First-principles data

Task: estimate the HISS result for MgZnGa6 [P4/mmm].
Answer: density of states within about 0.4 eV of the Fermi energy 0.310 states/eV per atom

Q: What does LDA give for Sc4Au2ZnAl [#166]?
A: The density of states within about 0.4 eV of the Fermi energy is 0.960 states/eV per atom.